With r²SCAN, we obtain for an isolated Zr solute atom in tetragonal CuMnO$_{3}$SSr$_{2}$ (space group P4/nmm, No. 129) (remark: it replaces Mn; with a chemical potential of -2.03 eV for the replaced atom) an impurity solution energy relative to its pure element of -6.07 eV.

Calculations on an isolated P solute atom in L21 Co$_{2}$FeGe with r²SCAN (remark: it replaces Ge; with a chemical potential of -0.39 eV for the replaced atom) yield an impurity solution energy relative to its pure element of -0.43 eV.

With r²SCAN, we obtain for a dilute As solute in Rh4Si5 (space group P21/m) (remark: it replaces Si; with a chemical potential of -0.1 eV for the replaced atom) an impurity solution energy relative to its pure element of 0.43 eV.

Calculations on an isolated Si solute atom in CGaTa$_{2}$ MAX phase (space group P6$_{3}$/mmc, No. 194) with r²SCAN (remark: it replaces Ga; with a chemical potential of -0.21 eV for the replaced atom) yield an impurity solution energy relative to its pure element of 0.01 eV.

Calculations on an isolated S solute atom in orthorhombic ordered TiGe$_{0.5}$Si$_{1.5}$ (space group C222$_{1}$, No. 20) with r²SCAN (remark: it replaces Ge; with a chemical potential of 0.0 eV for the replaced atom) yield an impurity solution energy relative to its pure element of -0.49 eV.

Calculations on an isolated P solute atom in monoclinic MgN$_{6}$Zr$_{5}$ (space group C2/m, No. 12) with r²SCAN (remark: it replaces N; with a chemical potential of -2.79 eV for the replaced atom) yield an impurity solution energy relative to its pure element of 0.53 eV.